First-principles data

CdIn6As4Se4 in F-43m, cubic; r2SCAN+rVV10; magnetic moment: 0.00 μB per atom
K3CaPu2O9 in P-3m1; r2SCAN shifted to the HSE06 gap; refractive index at 589 nm (across c): 2.26; refractive index at 589 nm (along c): 2.27
RbRhIO6 in P312; r2SCAN shifted to the HSE06 gap; computed onset above band gap: 0.05 eV; onset of direct absorption at 10 per μm: 2.13 eV; direct absorption at 589 nm: 7.0 per μm; efficiency of an ideal solar cell 0.5 μm thick by direct absorption: 21.2 %
KAlWO5 in C2/c, monoclinic; HSE; computed band gap: 4.02 eV
Ta3WCo2 in Fmm2, +1.5% biaxial strain in the (001) plane, other dimensions held; r²SCAN; lowest optical phonon at the zone centre (negative if imaginary): 82.25 cm⁻¹
Sr6Mg23Bi in Fm-3m; a learned potential, at 300 K with vibrations, on a structure that the potential relaxed and DFT didn't; volume at 300 K with vibrations by a learned potential: 28.68 Å³ per atom
MoAu3Zn2 in P4/mmm, tetragonal, lattice parameters set to MoRh3Zn2 values; r²SCAN; density of states within about 0.2 eV of the Fermi level: 0.398 states/eV per atom; Drude plasma energy (mean over directions): 6.765 eV; Drude plasma energy (in the basal plane): 7.394 eV; Drude plasma energy (along c): 5.286 eV; resistivity times mean free path, ρλ (mean over directions): 9.158 10⁻¹⁶ Ω m²; resistivity times mean free path, ρλ (in the basal plane): 8.010 10⁻¹⁶ Ω m²
YGe2 in Cmmm, orthorhombic; r²SCAN; Young's modulus: 83.4 GPa; Poisson ratio: 0.32; density: 6.07 g/cm³; hydrostatic bulk modulus: 74.9 GPa
CaCu4As2 in R-3m, rhombohedral, sheared by +2.25% between the [0001] and [1-100] axes; GGA-PBEsol; lowest optical phonon at the zone centre (negative if imaginary): 67.53 cm⁻¹
Nb3Ru4Cu in I4/mmm; r²SCAN; electrons per atom (filled shells, Nb 4d): 4.0; band centre from the Fermi level (filled shells, Nb 4d): -3.54 eV; electrons per atom (filled shells, Ru 4d): 7.3; band centre from the Fermi level (filled shells, Ru 4d): -3.22 eV; electrons per atom (filled shells, Cu 3d): 9.7; band centre from the Fermi level (filled shells, Cu 3d): -2.68 eV
KCuZrS3 in Cmcm, orthorhombic, missing K atom, at the allowed chemical potentials that minimize its formation energy; r2SCAN with HSE06 band edges; formation energy with Fermi level at valence band top (charge 0): 0.46 eV; formation energy with Fermi level at valence band top (charge -1): 0.47 eV
Cs2PuCl4F2 in C2/m; r2SCAN+rVV10; electron density of states mass: 16 m_e; effective density of conduction states at 300 K: 1.6e+21 per cm³; distance to the next conduction band of its spin: 0.12 eV; distance to the conduction bottom of the other spin: 1.23 eV; hole mass: 13 m_e; hole density of states mass: 13 m_e
Sb0.75Bi0.25 in R-3m, rhombohedral, random substitutional alloy; r2SCAN+rVV10; mixing energy: 4.3 meV/atom; interaction parameter: 0.023 eV per shared site; density: 7.44 g/cm³; volume above Vegard's law: 0.7 %
MnB4 in Pnnm, orthorhombic, calculated at 600 K; r²SCAN; frequency below which heat is carried (50%): 176 cm-1; frequency below which heat is carried (90%): 407 cm-1
SrGaTeO5(110) slab in C2/c, monoclinic, GaO termination above O and, on the other side, Sr termination above O; r²SCAN; mean surface energy: 0.63 J/m²; mean tensile surface stress averaged over directions: 0.4 N/m
ThNBr in P4/nmm, tetragonal, missing Th atom, at the allowed chemical potentials that minimize its formation energy; r2SCAN+rVV10 with HSE06 band edges; formation energy with Fermi level at valence band top (charge +2): 3.03 eV; formation energy with Fermi level at valence band top (charge +1): 4.44 eV; formation energy with Fermi level at valence band top (charge 0): 6.47 eV; formation energy with Fermi level at valence band top (charge -1): 8.66 eV; formation energy with Fermi level at valence band top (charge -3): 11.69 eV; formation energy with Fermi level at valence band top (charge -4): 13.01 eV
In3LaY2Ga3 in Amm2, orthorhombic; r²SCAN; density of states within about 0.4 eV of the Fermi level: 0.535 states/eV per atom; energy of mixing from InYGa and InLaGa in the P-62m structure: 5.402 meV/atom
GeNb2O6 in Cc, monoclinic, calculated at 600 K; r²SCAN; median free path (heat carriers): 15 nm; median speed (heat carriers): 3.1 km/s; median lifetime (heat carriers): 4.9 ps
Na2CaPbCl6 in R3; r2SCAN+rVV10; formation energy: -2.11 eV per atom
Ba2AgAuBi2 in P-6m2, hexagonal; r2SCAN+rVV10; computed band gap with spin-orbit coupling: 0.00 eV
LaBiAl2O6 in R3, rhombohedral; GGA-PBEsol; volume: 10.8 Å³ per atom
RbC4N5 in P21/c, monoclinic; r²SCAN; strongest infrared line: 2297 cm-1; strongest infrared line's intensity: 191 km/mol; total infrared intensity: 759 km/mol; highest polar longitudinal frequency: 2302 cm-1
amorphous Si0.3333O0.6667, As substitutional on Si, averaged over sites; HSE (remark: this method missed its lab check; a learned potential made the glass; HSE06 spreads holes too much in silica); vertical level above valence band (charge -1 to 0): 1.99 eV; vertical level below conduction band (charge -1 to 0): 5.51 eV
SrLu3AlSiO9 in P21/c, monoclinic; r²SCAN; free path beyond which half of the heat is carried at 300 K by the Boltzmann equation in r2SCAN: 34.9 nm; mean lattice thermal conductivity with one isotope of each element at 300 K by the Boltzmann equation in r2SCAN: 1.91 W/(m K); share of the heat-carrying phonons' scattering that is by four-phonon collisions at 300 K by the Boltzmann equation in r2SCAN: 11.0 %